Simulation summary

Ti4SnS8 (titanium tin sulfide) in R-3m, (10-11) facet, outermost layer 2 S, subsurface Ti2Sn and, on the other side, outermost layer 2 S, subsurface 2 Ti by r2SCAN -> averaged surface energy E_surf 0.47 J/m², mean tensile surface stress τ (in-plane average) 0.4 N/m
In3S4 (indium sulfide) in Fd-3m, (100) facet, outermost layer a half layer of In, subsurface 2 S by r2SCAN -> averaged surface energy E_surf 0.22 J/m², mean tensile surface stress τ (in-plane average) 1.3 N/m
Sc2CuAu3 in P4mm, (100) surface, ending in ScCuAu over ScAu2 and, on the other side, ending in ScAu2 over ScCuAu by r2SCAN -> averaged surface energy E_surf 1.74 J/m², mean tensile surface stress τ (in-plane average) 0.7 N/m